- tetragonal AuCoY₂ (P4/mmm): r2SCAN meta-GGA field gradient Vzz (Y) 0.65 ×10²¹ V/m², field gradient's asymmetry (Y) 0.00, field gradient's asymmetry (Co) 0.00
- orthorhombic AlY₂Zn₂ (Cmmm): r2SCAN meta-GGA field gradient Vzz (Al) 1.71 ×10²¹ V/m², field gradient's asymmetry (Al) 0.31, quadrupole coupling size (Al) 6.06 MHz, highest NQR line (Al) 1.78 MHz
- monoclinic ordered Rb₀.₅K₀.₅HgCl₃ (C2/c): r2SCAN+rVV10 field gradient Vzz (Rb) -2.36 ×10²¹ V/m², field gradient's asymmetry (Rb) 0.20, quadrupole coupling size (Rb) 7.63 MHz, highest NQR line (Rb) 3.84 MHz, field gradient Vzz (K) -1.84 ×10²¹ V/m², field gradient's asymmetry (K) 0.46
- tetragonal DyGe₂Pd₂ (I4/mmm): r2SCAN meta-GGA field gradient Vzz (Pd) 1.87 ×10²¹ V/m², field gradient's asymmetry (Pd) 0.00, quadrupole coupling size (Pd) 29.8 MHz, highest NQR line (Pd) 8.94 MHz, field gradient Vzz (Ge) 4.28 ×10²¹ V/m², field gradient's asymmetry (Ge) 0.00
- tetragonal GeHfZr (I4/mmm): r2SCAN meta-GGA field gradient Vzz (Hf) -22.0 ×10²¹ V/m², field gradient's asymmetry (Hf) 0.66, quadrupole coupling size (Hf) 1797 MHz, highest NQR line (Hf) 367 MHz, field gradient Vzz (Zr) -6.32 ×10²¹ V/m², field gradient's asymmetry (Zr) 0.00
- BaReH9 (Cmcm): r2SCAN meta-GGA field gradient Vzz (Ba) -3.86 ×10²¹ V/m², field gradient's asymmetry (Ba) 0.38, quadrupole coupling size (Ba) 22.0 MHz, highest NQR line (Ba) 11.3 MHz, field gradient Vzz (Re) 1.08 ×10²¹ V/m², field gradient's asymmetry (Re) 0.07
- hexagonal CoGe (P6₃/mmc): r2SCAN meta-GGA field gradient Vzz (Co) -3.77 ×10²¹ V/m², field gradient's asymmetry (Co) 0.00, quadrupole coupling size (Co) 38.3 MHz, highest NQR line (Co) 8.21 MHz, field gradient Vzz (Ge) 3.66 ×10²¹ V/m², field gradient's asymmetry (Ge) 0.00
- trigonal Al₂Co₃CuZr₂ (P3m1): r2SCAN meta-GGA field gradient Vzz (Cu) -2.51 ×10²¹ V/m², field gradient's asymmetry (Cu) 0.15, quadrupole coupling size (Cu) 13.3 MHz, highest NQR line (Cu) 6.69 MHz